crystal, symmetry, theory, result
PdNi₃Zr₃As₄, No. 6, r2SCAN, energy above the convex hull 51 meV per atom; cohesive energy 5.10 eV/atom; Fermi-level density of states 0.17 per eV per atom; γ_band 4.3 mJ/(mol K²); density 7.77 g/cm^3
Ga₂Sr₃N₄, No. 52, r2SCAN, heat capacity at constant volume (50 K) 43.2 J/(mol K); heat capacity at constant volume (100 K) 97.2 J/(mol K); heat capacity at constant volume (200 K) 158.4 J/(mol K); heat capacity at constant volume (298 K) 186.3 J/(mol K); heat capacity at constant volume (600 K) 213.3 J/(mol K); heat capacity at constant volume (1000 K) 220.5 J/(mol K)